First-principles data

O9Sr2V3 (space group #9); r2SCAN+rVV10; net magnetic moment 0.00 μB per formula unit
CCo3Y (space group #221); r²SCAN; net magnetic moment 3.64 μB per formula unit